At the MACE-MPA-0 (machine-learned potential) level, Ru7Ir3 (P3m1) shows a conventional cell volume of 140.1 Å³ and a number of formula units Z of 1. According to DFT (r2SCAN), BaN₂ (barium nitride) (I4/mmm, #139) has a conventional cell volume (6 atoms) of 112.0 Å³. At the DFT (PBE) level, CrMoN₂ (chromium molybdenum nitride) (Pmm2, #25) shows a conventional cell volume of 36.69 Å³, a number of formula units Z of 1 and a volume per atom of 9.172 Å³. According to r2SCAN+rVV10, SnBiSb₂ (tin bismuth antimonide) (R3m, #160) has a conventional cell volume (hexagonal axes) of 371.0 Å³, a number of formula units Z of 3 and a volume per atom of 30.92 Å³. According to DFT (PBE), TiVSi (titanium vanadium silicide) (P4/nmm, #129) has a conventional cell volume (Z = 2) of 87.18 Å³ and a volume per atom of 14.53 Å³. At the DFT (r2SCAN) level, LuSeF (Cmcm, #63) shows a conventional cell volume (12 atoms) of 246.3 Å³ and a volume per atom of 20.53 Å³. At the DFT (PBEsol) level, ZnCu₂GeTe₂S₂ (Fmm2, #42) shows a conventional cell volume (32 atoms) of 708.7 Å³ and a volume per atom of 22.15 Å³. At the rev-vdW-DF2 level, Ge₂H₃I₂Cl (P1, #1) shows a conventional cell volume of 196.0 Å³ and a number of atoms in the cell of 8. At the r2SCAN+rVV10 level, LiSnN (P63mc) shows a conventional cell volume of 89.70 Å³ and a number of formula units Z of 2. According to DFT (PBEsol), CdAs₂PbO₆ (R3, #146) has a conventional cell volume (hexagonal axes) of 492.6 Å³ and a number of atoms in the cell of 30. According to DFT (PBEsol), wurtzite CdSe (P6₃mc, #186) has a conventional cell volume (Z = 2) of 112.6 Å³ and a volume per atom of 28.14 Å³. At the mBEEF level, Ni₄InGe₃ (nickel indium germanide) (Im3̄m, #229) shows a conventional cell volume of 208.8 Å³ and a number of atoms in the cell of 16. According to hybrid DFT (HSE06), Zr₆AlAs₂ (zirconium aluminum arsenide) (P6̄2m, #189) has a conventional cell volume (9 atoms) of 181.5 Å³. At the DFT (r2SCAN) level, LiYbCu2P2 (P-3m1) shows a conventional cell volume of 88.43 Å³, a number of formula units Z of 1 and a volume per atom of 14.74 Å³. At the DFT (r2SCAN) level, BaNiAl9 (P63/mmc) shows a conventional cell volume of 406.3 Å³ and a number of formula units Z of 2. According to rSCAN, Ag₃AsSe₄ (P4̄3m, #215) has a conventional cell volume (8 atoms) of 208.9 Å³.